* Ca2HfSe4 [Pbam]: r2SCAN+rVV10 electron effective mass mn* (density of states) 0.99 mₑ, Nc at 300 K 2.5e+19 per cm³, energy of the next conduction band above the lowest one 0.00 eV, valence-band hole effective mass 0.77 mₑ, hole density-of-states effective mass 0.77 mₑ, effective density of states in the valence band at 300 K 1.7e+19 per cm³
* CuSeO3 [P-1], at 6 GPa: rVV10 (remark: not the ground state) lowest zone-centre optic mode frequency (negative when imaginary) 77.44 1/cm
* LiMnP [P4/nmm, #129]: HSE06 maximum local magnetic moment 4.17 Bohr magnetons, saturation magnetisation μ_0M_s 0.00 T
* Ag5Au2Sn [Pbam, #55]: r²SCAN Ag 4d projected DOS at the Fermi level (states/eV per Ag atom) 0.046, Au 5d projected DOS at the Fermi level (states/eV per Au atom) 0.077, Sn 5s projected DOS at the Fermi level (states/eV per Sn atom) 0.085, Sn 5p projected DOS at the Fermi level (states/eV per Sn atom) 0.59
* F-43m SiC(111)B on P63/mmc Sc2O2S(0001): r2SCAN+rVV10 with HSE06 band edges valence-band offset (SiC minus Sc2O2S) 1.83 eV, conduction-band offset (SiC minus Sc2O2S) 0.810 eV
* CsRb2CuO2 [I4/mmm]: r2SCAN+rVV10 mean Bader charge on cesium atoms 0.76 e, mean Bader charge on rubidium atoms 0.79 e, mean Bader charge on copper atoms 0.34 e, mean Bader charge on oxygen atoms -1.33 e
* AsSeI [P21/c], on the r2SCAN+rVV10 structure: PBE0 (remark: it relaxed far from the starting structure) calculated smallest direct band-gap energy Eg,dir 2.78 eV
* Ba2YAg5Se6 [C2/m, #12]: r2SCAN+rVV10 elastic stiffness constant C46 2.3 GPa
* TmFe4B [P6/mmm, #191], (10-11) surface plane, terminated by Fe over Fe and 2 Fe: r²SCAN WF 4.2 eV
* MgFe2PdO6 [R3]: r2SCAN+U magnetization M 0.0 μB/atom
* CrVMoO6 [P42nm, #102]: r2SCAN+U effective density of states in the valence band at 300 K 8.2e+20 per cm³, E(VB) − E(VB−1) in the spin channel of the valence-band maximum 0.00 eV, energy distance to the opposite-spin VBM 0.84 eV
* B2PAs [I-42d, #122], (110) surface plane, 6.6 Å film: HSE06 surface energy γ 1.9 J/m²
* MoS3 [Imma, #74]: r2SCAN+SOC D(E) averaged from about 0.4 eV below to about 0.4 eV above EF 0.631 states/eV per atom
* 4H-SiC, Si–C defect pair (SiC–CSi): HSE06 pairing energy (p-type limit, EF = Ev, isolated defects minus complex) 2.37 eV, pairing energy (EF = Ev + Eg/2, isolated defects minus complex) 2.30 eV, pairing energy (n-type limit, EF = Ec, isolated defects minus complex) 2.30 eV, pairing energy (neutral defects, isolated defects minus complex) 2.30 eV
* GeTiO4 [Cc], +1% biaxial strain in the (100) plane: G0W0+BSE (remark: doubtful: the step to a band edge, which was taken from another method's bands, may not hold here) lowest bright exciton energy 5.265 eV
* RbPH [P1, #1]: r2SCAN+rVV10 shifted to the HSE06 gap refractive index n at 36° from [010] (λ = 589 nm) 1.86, refractive index n at 9° from [100] (λ = 589 nm) 1.88, refractive index n for 589 nm light polarised at 47° to the c axis 2.11
* La2AgCu3Al4 [P-4m2, #115], neutral Cu antisite on the Al site (CuAl) (site 3 of 3), 30-atom cell, from the pure elements: MS-B86bl (remark: doubtful: it includes the strain energy of another functional's geometry) formation energy E_f 1.0 eV
* FrAgCu2S2 [C2/c, #15], P-1 order: PBEsol calculated E_gap 1.7 eV
* CsRhTe2 [R-3m]: r2SCAN+rVV10 distance between the nearest rhodium and tellurium atoms 2.70 Å, distance between the nearest cesium and tellurium atoms 3.71 Å
* KAu2P [I-42d], +0.75% biaxial strain in the (001) plane: LDA calculated E_gap 0.9 eV
* K2Ca6Si4O15 [P2/c, #13], substitutional Li on the Ca site (LiCa), site 2e at 0 0.7 0.25: r2SCAN with HSE06 band edges (remark: further charges may be stable) PL FWHM (300 K, electron capture, initial charge 0) 0.74 eV
* C10H12ClNO [P-1]: r2SCAN + SOC SOC-induced valence-band spin splitting 0.00 meV, valence-band linear Rashba/Dresselhaus spin-splitting coefficient 0.00 eV Å, conduction-band spin splitting Δc 0.00 meV, conduction-band spin-splitting coefficient α 0.00 eV Å
* CrGe2F6 [C2/c]: r2SCAN+U+rVV10 TN 8.3 K, TMF 21 K, Curie–Weiss θ 17 K, bandwidth of spin-wave excitations 5.1 meV, spin-wave velocity along the fastest direction 0.34 km s⁻¹, velocity of the slowest spin waves 0.18 km s⁻¹
* BaCdSbF [P4/nmm, #129]: r2SCAN+rVV10 modulus of elasticity in shear 24 GPa, modulus of elasticity 60 GPa